| Compound | Symmetry | Theory | Energy above the convex hull [meV per atom] | Cohesive energy (E_coh) [eV/atom] | DOS at EF [per eV per atom] | Bare Sommerfeld coefficient [mJ/(mol K²)] | ρ_calc [g cm⁻³] |
|---|---|---|---|---|---|---|---|
| lanthanum palladium silver phosphide (La2Pd4AgP3) | P-4m2 | r²SCAN | 141 | 4.66 | 0.42 | 10.0 | 8.08 |